Simulation summary

formula  space group  case  method  remark  result  expt.
Y₂Ni₂Ge  C2/c  -  DFT-r2SCAN  -  states at the Fermi level 0.58 per eV per atom  -
Ga₅AlP₂As₄  Pmm2  sheared by +5.4% between the [010] and [001] axes  LDA+SOC  -  computed band gap 0.64 eV  -
Bi2(CO3)3  I213  -  DFT-r2SCAN  -  minimum lattice thermal conductivity 0.64 W/(m K)  -
Ba₃Y₂O₆  I4/mmm  Y-site Zr, Δμ at the growth limit of lowest defect ΔHf  r2SCAN with HSE06 band edges  -  formation energy with Fermi level in mid gap -1.31 eV  -
La₂Al₇  P3̄m1  -  DFT-r2SCAN  -  mean energy of a set of vacancies 1.24 eV  -
ilmenite CdSnO3  R-3  -  DFT-r2SCAN  without LO-TO splitting  top optical phonon 623 cm-1  -
Y2CuAl7  P4mm  -  DFT-r2SCAN  -  resistivity times mean free path along worst axis 25.9 ×10⁻¹⁶ Ω m²  -
Y₄RuGa₁₂  Im3̄m  -  DFT-r2SCAN  -  colour CIELAB (L*) 79; colour CIELAB (a*) 3; colour CIELAB (b*) 0.00; colour CIELAB (C*) 3  -
In₃Al₂PAs₄  Imm2  As-site Se (site 4 of 4), on 1 of 20 sublattice sites  DFT-r2SCAN  -  lattice constant a 4.153 Å; lattice constant b 4.186 Å; lattice constant c 29.60 Å; mean distance from the doped site to its 4 nearest neighbours 2.719 Å; change in volume per atom 0.826 %  -
iron(II) tetrafluoroborate  C2/m  -  r2SCAN+U+rVV10  -  volume 11.3 Å³/atom  -
luzonite-type In3GaAs4  P-43m  As on Ga's site  DD-RSH-CAM  further charges may be stable  transition level above valence band (+2/+1) 0.40 eV; transition level below conduction band (+2/+1) 0.27 eV  -
Ti₂NbIn  Fm3̄m  Ti-site Zr, on 1 of 16 sublattice sites  SevenNet-0 (machine-learned potential)  -  substitution energy 0.20 eV  -
As₂SSe₂  C2/m  -  rMS-RPBEl  -  median energy of the optical transitions 2.412 eV  -
Ca₂CoRu₃B₄  P4̄m2  -  DFT-r2SCAN  -  energy of formation -0.38 eV/atom  -
SrCu₂SiS₄  P4̄2₁m  -  DFT-r2SCAN  -  density 3.690 g/cm³; mean distance to the nearest neighbour 2.357 Å; lattice constant a 5.993 Å; lattice constant c 9.297 Å  SrCu2SiS4 (trigonal): density 3.825 g/cm³ (from X-ray cell)
C₁₆H₁₆ClNO₂S₂  Pc  -  r2SCAN+rVV10 shifted to the HSE06 gap  -  onset of direct absorption at 1 per μm 3.00 eV; computed onset above band gap 0.06 eV; onset of direct absorption at 10 per μm 3.74 eV; direct absorption at 589 nm 0.00 per μm; efficiency of an ideal solar cell 0.5 μm thick by direct absorption 3.6 %  -